cubic GaMgPdZr in F4̄3m
functional: rev-vdW-DF2
cell volume (Z = 4): 281.2 Å³

tetragonal AlGa₂Mn₅ in I4/mmm
functional: MACE-MPA-0 (machine-learned potential)
remark: not the ground state
cell volume (Z = 2): 210.8 Å³

LaAl12O19 in P63/mmc
functional: DFT-r2SCAN
cell volume: 596.5 Å³
number of formula units Z: 2
volume per atom: 9.320 Å³

Cd3HgSe4 in P-43m
functional: RPBE+D3
cell volume: 235.8 Å³
number of formula units Z: 1

rhombohedral MgOSc₂ in R3m
functional: SevenNet-l3i5 (machine-learned potential)
cell volume (hexagonal axes, Z = 3): 206.6 Å³

cubic CrO₆Sr₂V in Fm3̄m
functional: r2SCAN+rVV10
cell volume (40 atoms): 446.4 Å³

LiInTe2 in Fd-3m
functional: MACE-MPA-0 (machine-learned potential)
cell volume (Z = 16): 1762 Å³

ordered inverse spinel magnesium orthotitanate
functional: DFT-r2SCAN
cell volume (Z = 4): 299.5 Å³

TiS2 in P-3m1
functional: DFT (LDA)
cell volume: 52.15 Å³
number of formula units Z: 1
volume per atom: 17.38 Å³

tetragonal Ag₄AlMg₅ in P4/mmm
functional: DFT-PBEsol
cell volume: 179.9 Å³
number of atoms in the cell: 10
volume per atom: 17.99 Å³

RbFeMo2O8 in P-3m1
functional: PBE+D3
remark: D3 may have made this false
cell volume: 218.0 Å³
number of formula units Z: 1

tetragonal Ag₂Sc in I4/mmm
functional: SCAN
cell volume (6 atoms): 109.4 Å³

trigonal CdO₆Sb₂ in P321
functional: r2SCAN+rVV10
cell volume (Z = 3): 332.1 Å³
volume per atom: 12.30 Å³

monoclinic Ba₃Ni₂O₁₂P₂ in C2/m
functional: PBE0
cell volume (Z = 4): 1062 Å³

cubic Cs₄I₁₂PbSn₃ in Im3̄m
functional: PET-MAD-S 1.6 (machine-learned potential)
cell volume: 1958 Å³
number of formula units Z: 2

trigonal GeO₄Si in P3̄m1
functional: DFT-r2SCAN
cell volume: 224.8 Å³
number of formula units Z: 2

orthorhombic Si₃Zn₂Zr₃ in Pmma
functional: DFT-r2SCAN
cell volume: 271.2 Å³
number of atoms in the cell: 16

orthorhombic ordered In₀.₅Al₁.₅NAs in Cmm2
functional: DFT-PBEsol
cell volume: 268.7 Å³
number of atoms in the cell: 16
volume per atom: 16.79 Å³

trigonal Cu₂F₆Sr in P3̄1m
functional: DFT-PBEsol
cell volume (Z = 1): 125.1 Å³

Sn3Se5 in C2/m
functional: r2SCAN+rVV10
cell volume (Z = 4): 862.7 Å³

Y2Zn2In3 in Cmcm
functional: DFT-r2SCAN
cell volume: 646.5 Å³
number of atoms in the cell: 28

hexagonal CuEr₃S₇Sn in P6₃
functional: r2SCAN+rVV10
cell volume: 493.0 Å³
number of formula units Z: 2
volume per atom: 20.54 Å³

orthorhombic barium zinc oxysulfide (BaZnOS) in Cmcm
functional: DFT-PBEsol
cell volume (16 atoms): 301.9 Å³

SrPbF6 in R-3m
functional: DFT-HSE06
cell volume (hexagonal axes): 354.8 Å³
number of atoms in the cell: 24

cubic In₄Mn in Im3̄m
functional: PET-OMat-S (machine-learned potential)
cell volume (10 atoms): 237.1 Å³

trigonal GeI₂La₂ in P3̄m1
functional: DFT-PBE
cell volume: 206.7 Å³
number of formula units Z: 1

orthorhombic Al₆Co₂IrRh₂Ru in Fmm2
functional: DFT-PBEsol
cell volume (Z = 8): 1207 Å³
volume per atom: 12.57 Å³

Li2CaYbBi2 in P-3m1
functional: DFT-r2SCAN
cell volume: 154.1 Å³
number of atoms in the cell: 6

orthorhombic ordered Ba₀.₅Sr₀.₅Zr₀.₅Ti₀.₅O₃ in Pmmm
functional: WC
cell volume (10 atoms): 133.1 Å³

hexagonal FePt₂ in P6₃/mmc
functional: MEAM (force field)
cell volume: 83.75 Å³
number of formula units Z: 2

Na3Hg6Sn4F23 in Cm
functional: DFT-r2SCAN
cell volume: 1305 Å³
number of atoms in the cell: 72

tetragonal CCaNNi in P4/nmm
functional: DFT-r2SCAN
cell volume: 87.90 Å³
number of atoms in the cell: 8
volume per atom: 10.99 Å³